DFT results

We ran r²SCAN+rVV10 on Hg4SeS3 [Pmn21] and found that its electrons per atom (filled shells, Hg 5d) is 10, its band centre from the Fermi level (filled shells, Hg 5d) is -6.59 eV, its electrons per atom (filled shells, Se 4p) is 5.0, its band centre from the Fermi level (filled shells, Se 4p) is -2.46 eV, its electrons per atom (filled shells, S 3p) is 5.0 and its band centre from the Fermi level (filled shells, S 3p) is -2.89 eV. We ran DFT (r2SCAN) on AlFe$_2$CrB$_4$ [Pmmm, #47] and found that its electrons per atom (filled shells, B 2p) is 2.6 and its band centre from the Fermi level (filled shells, B 2p) is -6.14 eV. When barium triflate [C2/c, #15] is calculated with r²SCAN+rVV10, the electrons per atom (filled shells, Ba 5p) is 6.0, the band centre from the valence band top (filled shells, Ba 5p) is -9.90 eV, the electrons per atom (filled shells, C 2p) is 1.6, the band centre from the valence band top (filled shells, C 2p) is -7.62 eV, the electrons per atom (filled shells, S 3p) is 1.6 and the band centre from the valence band top (filled shells, S 3p) is -6.05 eV. We ran DFT (r2SCAN) on SnCr$_2$Tl$_2$S$_6$ [P$\bar{3}$1m, #162] and found that its electrons per atom (filled shells, Tl 6s) is 1.8, its band centre from the valence band top (filled shells, Tl 6s) is -4.68 eV, its electrons per atom (filled shells, Tl 6p) is 0.9, its electrons per atom (filled shells, Cr 3d) is 4.7, its band centre from the valence band top (filled shells, Cr 3d) is -2.06 eV and its electrons per atom (filled shells, Sn 5s) is 1.2. When AcGeF$_7$ [P2$_1$/m, #11] is calculated with DFT (r2SCAN), the electrons per atom (filled shells, Ac 6d) is 0.8, the band centre from the valence band top (filled shells, Ac 6d) is -2.05 eV, the electrons per atom (filled shells, Ac 5f) is 0.3, the band centre from the valence band top (filled shells, Ac 5f) is -1.45 eV, the electrons per atom (filled shells, Ge 4s) is 0.5 and the band centre from the valence band top (filled shells, Ge 4s) is -6.43 eV. We ran DFT (r2SCAN) on GaCu$_5$La$_{12}$ [Immm, #71] and found that its electrons per atom (filled shells, La 5d) is 2.3, its band centre from the Fermi level (filled shells, La 5d) is -1.33 eV, its electrons per atom (filled shells, La 4f) is 0.1, its band centre from the Fermi level (filled shells, La 4f) is -1.12 eV, its electrons per atom (filled shells, Cu 3d) is 9.7 and its band centre from the Fermi level (filled shells, Cu 3d) is -3.30 eV. When In$_2$Au$_5$Ba [Immm, #71] is calculated with DFT (r2SCAN), the electrons per atom (filled shells, In 5p) is 2.3 and the band centre from the Fermi level (filled shells, In 5p) is -3.15 eV. We ran DFT (r2SCAN) on Mg$_3$Na$_2$F$_8$ [C2/m, #12] and found that its electrons per atom (filled shells, F 2p) is 5.8 and its band centre from the valence band top (filled shells, F 2p) is -1.21 eV. When CoMgKCl$_5$ [C2/c, #15] is calculated with r²SCAN+U+rVV10, the electrons per atom (filled shells, K 3p) is 6.0, the band centre from the valence band top (filled shells, K 3p) is -11.27 eV, the electrons per atom (filled shells, Co 3d) is 7.2, the band centre from the valence band top (filled shells, Co 3d) is -2.68 eV, the electrons per atom (filled shells, Cl 3p) is 5.7 and the band centre from the valence band top (filled shells, Cl 3p) is -1.60 eV. We ran DFT (r2SCAN) on LaC2AtO6 [C2/c] and found that its electrons per atom (filled shells, At 6p) is 4.5, its band centre from the valence band top (filled shells, At 6p) is -0.77 eV, its electrons per atom (filled shells, O 2p) is 4.6 and its band centre from the valence band top (filled shells, O 2p) is -3.87 eV. We ran DFT (r2SCAN) on Al$_2$Pd$_5$Si [Pbam, #55] and found that its electrons per atom (filled shells, Pd 4d) is 9.3, its band centre from the Fermi level (filled shells, Pd 4d) is -3.86 eV, its electrons per atom (filled shells, Al 3p) is 2.1, its band centre from the Fermi level (filled shells, Al 3p) is -4.19 eV, its electrons per atom (filled shells, Si 3p) is 2.7 and its band centre from the Fermi level (filled shells, Si 3p) is -4.78 eV. We ran r²SCAN+U on manganese tungstate [I$\bar{4}$m2, #119] and found that its electrons per atom (filled shells, Mn 3d) is 5.1, its band centre from the Fermi level (filled shells, Mn 3d) is -2.43 eV, its electrons per atom (filled shells, W 5d) is 2.9, its band centre from the Fermi level (filled shells, W 5d) is -5.75 eV, its electrons per atom (filled shells, O 2p) is 5.0 and its band centre from the Fermi level (filled shells, O 2p) is -3.91 eV. We ran r²SCAN+rVV10 on KFr$_2$Br$_3$ [P$\bar{3}$m1, #164] and found that its electrons per atom (filled shells, K 3p) is 6.0, its band centre from the valence band top (filled shells, K 3p) is -11.50 eV, its electrons per atom (filled shells, Br 4p) is 5.8 and its band centre from the valence band top (filled shells, Br 4p) is -0.37 eV. We ran r²SCAN+rVV10 on Ba5Cu2S6 [Pbam] and found that its electrons per atom (filled shells, Ba 5p) is 6.0, its band centre from the valence band top (filled shells, Ba 5p) is -13.15 eV, its electrons per atom (filled shells, Cu 3d) is 9.8, its band centre from the valence band top (filled shells, Cu 3d) is -1.89 eV, its electrons per atom (filled shells, S 3p) is 5.4 and its band centre from the valence band top (filled shells, S 3p) is -2.59 eV. We ran r²SCAN+rVV10 on C$_6$H$_{14}$MgN$_8$O$_{14}$ [P$\bar{1}$, #2] and found that its electrons per atom (filled shells, C 2p) is 2.6, its band centre from the valence band top (filled shells, C 2p) is -4.54 eV, its electrons per atom (filled shells, O 2p) is 4.7, its band centre from the valence band top (filled shells, O 2p) is -3.08 eV, its electrons per atom (filled shells, N 2p) is 2.6 and its band centre from the valence band top (filled shells, N 2p) is -4.74 eV. We ran DFT (r2SCAN) on InZr$_4$AsN$_2$ [P$\bar{6}$m2, #187] and found that its electrons per atom (filled shells, Zr 4d) is 2.8, its band centre from the Fermi level (filled shells, Zr 4d) is -3.07 eV, its electrons per atom (filled shells, In 5s) is 1.2, its band centre from the Fermi level (filled shells, In 5s) is -5.72 eV, its electrons per atom (filled shells, In 5p) is 2.2 and its band centre from the Fermi level (filled shells, In 5p) is -2.67 eV.